Calculated properties

We ran r2SCAN on a neutral Si vacancy in diamond cubic Si in Fd-3m (Si-rich) and found that its change in total magnetic moment is 0.0 μB.
We ran r2SCAN+rVV10 on a neutral Ge vacancy (VGe) in GeHfTe₄ in Cmc2₁, #36 (μ_Ge at the Ge-rich limit) and found that its change in total magnetic moment is 0.0 μB.
When a neutral Cr vacancy (VCr) in perovskite CrInO₃ (μ_Cr at the Cr-rich limit) is calculated with r2SCAN+U, the change in total magnetic moment is 4 μB.
When a neutral S vacancy (VS) in Bi₂O₆S in C2/c, #15 (μ_S at the S-rich limit) is calculated with r2SCAN, the change in total magnetic moment is 0.0 μB.